Calculated properties

* orthorhombic GaAlS3 [Cmc2_1]: HSE06 calculated least direct gap 3.65 eV, calculated band gap with spin-orbit coupling 3.50 eV
* rhombohedral yttrium(III) oxide (Y2O3) [R-3c]: HSE06 calculated band gap 6.05 eV; vs measured: Y2O3 (Ia-3): band gap = 5.6 eV (approximate value)
* orthorhombic Zr3Ge3Ta2C2 [Fmmm]: PBEsol (remark: doubtful: the cell and its end members may not have kept one structure) energy of mixing from Zr3TaC and Ge3TaC in the Pm-3m structure -107.0 meV/atom
* CoNiSi [Pnma]: r²SCAN states at the Fermi level per eV per atom of its element (Co 3d) 0.87, states at the Fermi level per eV per atom of its element (Ni 3d) 0.62, states at the Fermi level per eV per atom of its element (Si 3p) 0.16
* trigonal Li3NdBi2(01-11) surface [P-3m1], top layer Li, then Bi: r²SCAN work function 3.54 eV
* trigonal Cu2Al7 [P-31m]: r²SCAN (remark: doubtful) resistivity from phonons at 300 K (in the basal plane) 5.115 μΩ cm, electron-phonon coupling constant λ 0.387
* orthorhombic Tl2CdBr4 [Pbam]: r2SCAN+rVV10 shifted to the HSE06 gap onset of direct absorption at 1 per μm 3.72 eV, calculated onset above band gap 0.20 eV, onset of direct absorption at 10 per μm 4.34 eV, direct absorption at 589 nm 0.00 per μm, efficiency of an ideal solar cell 0.5 μm thick by direct absorption 0.4 %
* trigonal VTa3CN3 [P3m1]: BLYP calculated band gap 0.00 eV
* tetragonal AgIn5Se8 [P-42m], interstitial H: DD-RSH-CAM transition level above valence band (+1/0) 1.49 eV, transition level below conduction band (+1/0) 0.02 eV
* FeRh4ZnSn2 [P4/mmm]: rVV10 (remark: not the ground state; without LO-TO splitting) highest zone-center phonon 216 cm⁻¹
* orthorhombic Hf3GeN [Cmcm]: PBEsol calculated band gap 0.00 eV
* cubic Ti3CoAl2C [Fd-3m]: r²SCAN permittivity at 633 nm (ε1) 0.83, permittivity at 633 nm (ε2) 18
* trigonal CoCu2 [P-3m1], (0001)-plane biaxial strain: +3%: r²SCAN magnetic moment 0.60 μB per atom
* tetragonal Ca3Pd5Zn2 [P4/mbm]: r²SCAN permittivity at 633 nm (ε1) -5.1, permittivity at 633 nm (ε2) 13
* trigonal W4S3Se5 [P3m1]: LDA calculated band gap 0.45 eV
* AlHfOxNy glass (Al:Hf = 83:17, O:N = 57:43): r2SCAN+rVV10 (remark: a learned potential made the glass) Cahill-Pohl minimum thermal conductivity at 300 K 1.3 W/(m K), Cahill-Pohl minimum thermal conductivity at high temperature 1.7 W/(m K), longitudinal speed of sound 7.18 km/s, transverse speed of sound 3.95 km/s